Mg₂Ta₇H₁₁ (C2/m, #12)
functional: r2SCAN meta-GGA
unit-cell volume (40 atoms): 380.4 Å³
volume per atom: 9.510 Å³

Zn6MoWN8 (Pm)
functional: DFT (PBEsol)
unit cell volume: 192.9 Å³
number of formula units Z: 1

VCrMn₄Co₆B₆ (Pmm2, #25)
functional: r2SCAN meta-GGA
cell volume V (18 atoms): 167.0 Å³
volume per atom: 9.280 Å³

ZnHfN₂ (R3̄m, #166)
functional: PET-OMat-S (machine-learned potential)
unit cell volume (hexagonal axes): 167.8 Å³
number of atoms in the cell: 12
volume per atom: 13.98 Å³

In₃BP₄ (Imm2, #44)
functional: r2SCAN meta-GGA
unit-cell volume: 366.6 Å³
number of atoms in the cell: 16

Ga4Al4N7As (Cm)
functional: DFT (PBEsol)
cell volume V: 387.3 Å³
number of formula units Z: 2
volume per atom: 12.10 Å³

TaNb₅Co₄Cu₂ (I4/mmm, #139)
functional: HSE06 hybrid DFT
volume of the unit cell: 338.6 Å³
number of formula units Z: 2
volume per atom: 14.11 Å³

Mn2CoNi (P4/mmm)
functional: DFT (PBEsol)
unit cell volume: 46.10 Å³
number of formula units Z: 1

Ti₂Se₅S (Pm, #6)
functional: GFN1-xTB (tight binding)
cell volume V: 144.1 Å³
number of formula units Z: 1
volume per atom: 18.01 Å³

In6RuO12 (R-3)
functional: r2SCAN meta-GGA
volume of the conventional unit cell (hexagonal axes): 696.5 Å³
number of formula units Z: 3

CaBiO₃ (Pnma, #62)
functional: r2SCAN meta-GGA
unit cell volume (20 atoms): 287.8 Å³

Mn5Ir (P-62m)
functional: DFT (PBEsol)
volume of the conventional unit cell (6 atoms): 65.83 Å³

MgZnO₂ (Cm, #8)
functional: optB88-vdW
cell volume: 294.4 Å³
number of formula units Z: 6

CaAg₂SiSe₃S (P1, #1)
functional: HSE06 hybrid DFT
unit cell volume: 197.0 Å³
number of atoms in the cell: 8

Cs₂K₂ZnSb₂ (R3̄m, #166)
functional: SevenNet-0 (machine-learned potential)
cell volume V (hexagonal axes): 1056 Å³
number of atoms in the cell: 21

SnHg2ZnTe4 (P-4m2)
functional: PET-MAD-S 1.6+D3(BJ) (machine-learned potential)
unit cell volume: 282.7 Å³
number of formula units Z: 1

Pt₃Ni₃GeSi₂ (I4̄m2, #119)
functional: MACE-MPA-0 (machine-learned potential)
unit cell volume (Z = 2): 263.5 Å³

CdNi₂O₄ (I4₁/amd, #141)
functional: CHGNet 0.3.0 (machine-learned potential)
volume of the unit cell: 323.8 Å³
number of atoms in the cell: 28

Hf₅Nb₃ (Pm, #6)
functional: DFT-LDA
unit-cell volume: 155.7 Å³
number of formula units Z: 1

MoReS₄ (Pmma, #51)
functional: PBE+D3(BJ)
conventional cell volume (12 atoms): 204.2 Å³
volume per atom: 17.02 Å³

IrNbS (Pmn2₁, #31)
functional: DFT-LDA
unit cell volume: 104.3 Å³
number of atoms in the cell: 6

TaReS₂Se₂ (P3m1, #156)
functional: DFT-LDA
volume of the conventional unit cell: 110.7 Å³
number of atoms in the cell: 6

bct In
functional: r2SCAN+SOC
volume of the unit cell: 52.43 Å³
number of atoms in the cell: 2
volume per atom: 26.22 Å³

AlTaO₄ (P2/c, #13)
functional: DFT (PBEsol)
unit cell volume (Z = 2): 120.5 Å³